[GGA-PBEsol] CsRb3Pd2C4 in Cm, monoclinic: volume per atom = 26 Å^3/atom
[r²SCAN] Re3Os in Pm-3n, cubic: volume per atom = 15 Å^3/atom
[PET-OMat-S+D3(BJ) (machine-learned potential)] ZnO in F-43m, +2.4% biaxial strain in the (001) plane, other dimensions held: minimum optical phonon frequency ω_min at the Γ point (imaginary modes negative) = 336.3 cm-1
[rev-vdW-DF2] Zr2Te3I in P3m1: volumetric mass density = 6.22 g/cm3, energy above the convex hull of competing phases = 46 meV atom⁻¹, D(EF) = 0.63 per eV per atom
[r²SCAN+rVV10] Ni5Zr3Te6 in Cm, monoclinic: formation energy from the elements = -0.6 eV per atom
[r²SCAN] CuCr2Se3Br in R-3m: maximum on-site magnetic moment = 2.96 μB, net magnetization = 0.48 T, spin polarization ratio at the Fermi energy (absolute value) = 98 %, energy of the lowest non-ferromagnetic order relative to the ferromagnetic state = 16 meV per magnetic atom [expt.: CuCr2Se3Br (spinel, Fd-3m): saturation moment per atom 0.75 μB]
[HSE06@PBE] LuNbO4 (lutetium orthoniobate) in P2/c, monoclinic, (001) slab, t_film = 5.2 Å: VBM depth below vacuum = 8.6 eV
[r²SCAN] Sr2CoSbO6 in P-1, triclinic, Vac_O×: change in net spin moment caused by a single vacancy = 1.12 μB
[GW (G0W0 from PBEsol)] Ga2SeS in P-6m2, at 3 GPa: computed min. direct gap = 2.151 eV
[HSE] K2Ca(CO3)2 in R-3m, rhombohedral: computed E_gap = 6.2 eV
[optB86b-vdW] Tl2SeO3 (thallous selenite) in Cc, monoclinic: magnetization M = 0.0 Bohr magnetons per atom
[r²SCAN+rVV10] Mg2ZrBr6 in P2_1/m, monoclinic: volume per atom = 26 Å^3/atom
[r²SCAN+rVV10] Rb3TlCl4 in R-3m, rhombohedral: volume per atom = 29 Å^3/atom
[r²SCAN] Ta2MoH2 in C2/m, monoclinic: volume per atom = 11 Å^3/atom
[r²SCAN] YAu2Cd in Fm-3m, cubic: volumetric mass density = 11.89 g/cm3, energy above the convex hull of competing phases = -25 meV atom⁻¹, energy of cohesion = 3.73 eV per atom, D(EF) = 0.48 per eV per atom
[r²SCAN+rVV10] Li2IrPt in R-3m, rhombohedral: volumetric mass density = 12.56 g/cm3, energy above the convex hull of competing phases = 18 meV atom⁻¹, energy of cohesion = 4.63 eV per atom, D(EF) = 0.47 per eV per atom